r2SCAN gives orthorhombic Sr₂NiAgAs₄ (space group Amm2) an interband ε2 (0.5 eV) of 56, an interband ε2 (0.75 eV) of 24, an interband ε2 (1 eV) of 15, an interband ε2 (1.25 eV) of 13, an interband ε2 (1.5 eV) of 11 and an interband ε2 (2 eV) of 8.4. r2SCAN gives BaSrIn2Ge2 (space group P-3m1) an interband ε2 (3 eV) of 13 and an interband ε2 (5 eV) of 6.3. r2SCAN+U predicts that trigonal Sr₃CrTa₂O₉ (space group P-3m1) has an interband ε2 (0.5 eV) of 1.4, an interband ε2 (0.75 eV) of 1.5, an interband ε2 (1 eV) of 0.86, an interband ε2 (1.25 eV) of 0.42, an interband ε2 (1.5 eV) of 0.22 and an interband ε2 (2 eV) of 0.08. r2SCAN predicts that tetragonal ScCo₄Zn₈ (space group I4/mmm) has an interband ε2 (0.5 eV) of 74, an interband ε2 (0.75 eV) of 38, an interband ε2 (1 eV) of 25, an interband ε2 (1.25 eV) of 22, an interband ε2 (1.5 eV) of 22 and an interband ε2 (2 eV) of 19. r2SCAN gives orthorhombic LaIrZn₃ (space group Cmcm) an interband ε2 (0.5 eV) of 91, an interband ε2 (0.75 eV) of 58, an interband ε2 (1 eV) of 37, an interband ε2 (1.25 eV) of 34, an interband ε2 (1.5 eV) of 26 and an interband ε2 (2 eV) of 17. r2SCAN predicts that hexagonal LiYGa₄ (space group P-6m2) has an interband ε2 (0.5 eV) of 7.2, an interband ε2 (0.75 eV) of 7.3, an interband ε2 (1 eV) of 9.6, an interband ε2 (1.25 eV) of 23, an interband ε2 (1.5 eV) of 41 and an interband ε2 (2 eV) of 35. r2SCAN predicts that tetragonal CaRh₄Ge₆ (space group I-42m) has an interband ε2 (0.5 eV) of 29, an interband ε2 (0.75 eV) of 17, an interband ε2 (1 eV) of 15, an interband ε2 (1.25 eV) of 12, an interband ε2 (1.5 eV) of 9.8 and an interband ε2 (2 eV) of 19. r2SCAN gives cubic HfZr₃O (space group Pm-3m) an interband ε2 (0.5 eV) of 32, an interband ε2 (0.75 eV) of 44, an interband ε2 (1 eV) of 28, an interband ε2 (1.25 eV) of 23, an interband ε2 (1.5 eV) of 28 and an interband ε2 (2 eV) of 31.